Calculated properties

SrAlSbO4 [#62] was studied in r²SCAN, where its volume of the conventional unit cell (Z = 4) equals 413.3 Å³ and its volume per atom equals 14.76 Å³.
Within PET-OMat-S (machine-learned potential), CaPbSe2 [R-3m] is found to have a unit cell volume (hexagonal axes) of 341.8 Å³ and a number of atoms in the cell of 12.
MgHg2O3 [#36] was studied in MACE-MPA-0 (machine-learned potential), where its unit cell volume equals 386.8 Å³ and its number of atoms in the cell equals 24.
Pt3Al2 [#194] was studied in PET-OMat-S (machine-learned potential), where its volume of the unit cell (Z = 4) equals 338.5 Å³.
Within r²SCAN, LiLuO2 [#166] is found to have a unit cell volume (hexagonal axes, Z = 3) of 138.0 Å³.
Within HSEsol, ZnPdAu6 [#139] is found to have a unit cell volume (Z = 2) of 259.8 Å³.
Ti2Cd [#139] was studied in PET-OMat-S (machine-learned potential), where its unit cell volume equals 110.8 Å³ and its number of atoms in the cell equals 6.
KLiCu2Te2 [#164] was studied in WC, where its conventional cell volume equals 136.3 Å³ and its number of formula units Z equals 1.
Zr3Ir3SiP2 [P-62m] was studied in GGA-PBEsol, where its conventional cell volume equals 137.6 Å³, its number of formula units Z equals 1 and its volume per atom equals 15.29 Å³.
Mg2Ni3Si Laves phase was studied in GGA-PBEsol, where its unit cell volume (hexagonal axes, 18 atoms) equals 231.7 Å³.
palladium was studied in r²SCAN, where its volume of the unit cell equals 60.26 Å³, its number of atoms in the cell equals 4 and its volume per atom equals 15.06 Å³.
Within PBE+D3(BJ), Mo2SSe3 [#156] is found to have a cell volume of 114.5 Å³, a number of atoms in the cell of 6 and a volume per atom of 19.08 Å³.
Within PET-MAD-S 1.6 (machine-learned potential), GaSc2Al2N5 [#5] is found to have a unit-cell volume (20 atoms) of 242.6 Å³ and a volume per atom of 12.13 Å³.
Y4ScSe4 [I4/m] was studied in r²SCAN, where its unit cell volume (18 atoms) equals 445.7 Å³.
Within GGA-PBEsol, Sc2SbAsO6 [#6] is found to have a unit cell volume of 144.5 Å³ and a number of atoms in the cell of 10.
Within LDA, BaSrAgBi [#216] is found to have a conventional cell volume (16 atoms) of 510.3 Å³.
Within EAM (force field), Ag2CuAl4 [#44] is found to have a cell volume V of 225.5 Å³, a number of formula units Z of 2 and a volume per atom of 16.11 Å³.
indium(III) phosphate [#65] was studied in r²SCAN, where its unit cell volume equals 119.5 Å³, its number of atoms in the cell equals 12 and its volume per atom equals 9.955 Å³.
Ni9O10 [#2] was studied in r²SCAN, where its unit cell volume equals 175.9 Å³, its number of formula units Z equals 1 and its volume per atom equals 9.260 Å³.
Within vdW-DF-cx, body-centered cubic gold is found to have a unit cell volume of 34.37 Å³ and a number of atoms in the cell of 2.
Within r²SCAN, In2CF2 [#164] is found to have a cell volume V of 65.51 Å³ and a number of atoms in the cell of 5.
Within MACE-MPA-0 (machine-learned potential), Y2TaNbO8 [#1] is found to have a volume of the unit cell (12 atoms) of 148.8 Å³.
Within PET-OMAD-S (machine-learned potential), Sc4AuAg2In [#166] is found to have a unit cell volume (hexagonal axes, 24 atoms) of 474.1 Å³.
LiInSi2O6 [#21] was studied in HSE, where its conventional cell volume equals 287.1 Å³ and its number of atoms in the cell equals 20.